First-principles data

| Crystal | Symmetry | Method | Unit cell volume [Å³] | Number of atoms in the cell |
|---|---|---|---|---|
| PbVO2(SeO3)F | Pbca | rVV10 | 1061 | 72 |